Computed values

## Ba2NiTe4O10Cl2 [P-1], at 300 K
r²SCAN+U results
lattice thermal conductivity within one 100 nm grain (a): 1.5 W/(m K)
lattice thermal conductivity within one 100 nm grain (b): 1.1 W/(m K)
lattice thermal conductivity within one 100 nm grain (c): 1.7 W/(m K)

## Hf2ZrSe6 [C2/m], holes
HSE06 with spin–orbit coupling results
highest power factor over relaxation time (300 K): 5.7 ×10¹⁰ W/(m K² s)
highest power factor over relaxation time (600 K): 18 ×10¹⁰ W/(m K² s)
highest power factor over relaxation time (900 K): 32 ×10¹⁰ W/(m K² s)

## Ti4Mn3Al [P4/mmm]
DFT-r2SCAN results
permittivity at 633 nm (ε1): 9.6
permittivity at 633 nm (ε2): 26

## Sr4Nb3VO12 [Im-3m]
r²SCAN+U results
nearest neighbours (Nb–O): 1.97 Å
nearest neighbours (V–O): 2.04 Å
nearest neighbours (Sr–O): 2.84 Å

## GdSc3(BO3)4 [P-1]
DFT-r2SCAN results
site moments (Gd): 6.86 μB

## Sb4AlNAs4 [I-4], -0.5% uniaxial strain along [110]
DFT-r2SCAN results
remark: without LO-TO splitting
top optical phonon: 391 cm-1

## Sr3Ca2Al5Sn [P-6m2]
DFT-r2SCAN results
bulk modulus: 40 GPa

## TbSF [P4/nmm]
DFT-r2SCAN results
bulk modulus: 117 GPa

## Sc2Pd8P [Immm]
DFT-r2SCAN results
interband ε2 (3 eV): 18
interband ε2 (5 eV): 11

## TiSb2 [P4/nmm]
DFT (LDA) results
calculated band gap: 0.00 eV

## Mg3TiAu4 [Pmmm]
DFT-r2SCAN results
mean Bader basin volume (Mg): 5.7 Å³
mean Bader basin volume (Ti): 10.7 Å³
mean Bader basin volume (Au): 27.8 Å³

## NaCrSe2 [R-3m]
DFT-r2SCAN results
Curie temperature: 78 K
mean field temperature: 232 K
Curie Weiss temperature: 232 K
magnon bandwidth: 64 meV
lab value: Curie-Weiss temperature = 130 K

## Hf3GeO8 [P-43m], germanium interstitial (Ge_i), in the growth that favours it most
r²SCAN with HSE06 band edges results
formation energy with Fermi level at valence band top (charge +4): -5.84 eV
formation energy with Fermi level at valence band top (charge +2): 0.56 eV
formation energy with Fermi level at valence band top (charge +1): 4.82 eV
formation energy with Fermi level at valence band top (charge 0): 7.84 eV
formation energy with Fermi level at valence band top (charge -1): 11.83 eV

## MgZrZn [I4mm]
DFT-r2SCAN results
mean Bader charge (Mg): 1.32 e
mean Bader charge (Zr): 0.05 e
mean Bader charge (Zn): -1.37 e

## SC16 GaAs
DFT-r2SCAN results
band centre from the Fermi level (filled shells, As 4p): -3.33 eV

## Pt2Cd3 [P-3m1]
PET-OMat-S (machine-learned potential) results
lowest optical phonon at the zone centre (negative if imaginary): 60.29 cm⁻¹

## SrTaAsO6 [P312]
DFT-r2SCAN results
energy above hull: 71 meV/atom
cohesive energy: 5.84 eV/atom
density: 6.00 g/cm³
formation energy with spin-orbit coupling: -2.542 eV/atom

## Nb6BiSb [Fmmm], (001) facet
DFT-r2SCAN results
surface energy: 1.49 J/m2

## Hf2TiCu2Zn5 [P4/mbm]
DFT-r2SCAN results
states at the Fermi level: 0.34 per eV per atom

## Ca3Nd2Ge4 [P21/c]
DFT-r2SCAN results
shear modulus: 40 GPa
Young's modulus: 97 GPa

## Ba2Mg3Ga2 [C2/m]
DFT-r2SCAN results
states at the Fermi level per eV per atom of its element (Ba 5d): 0.65
states at the Fermi level per eV per atom of its element (Ga 4s): 0.017
states at the Fermi level per eV per atom of its element (Ga 4p): 0.55

## Y4NCl6 [Pbam]
r²SCAN+rVV10 results
mean Bader basin volume (Y): 15.0 Å³
mean Bader basin volume (N): 17.4 Å³
mean Bader basin volume (Cl): 30.0 Å³

## YRhIn [P-62m]
DFT-r2SCAN results
bulk modulus: 106 GPa

## Sc4MgGa5 [P4/mmm]
DFT-r2SCAN results
plasma frequency: 3.91 eV
rms Fermi velocity: 4.68 ×10⁵ m/s
resistivity times mean free path: 16.9 ×10⁻¹⁶ Ω m²
lowest plasma frequency: 2.95 eV
highest plasma frequency: 4.31 eV
resistivity times mean free path along best axis: 14.1 ×10⁻¹⁶ Ω m²